r2SCAN+rVV10 predicts that Sc2C (P63mc) has a unit-cell volume (6 atoms) of 106.5 Å³.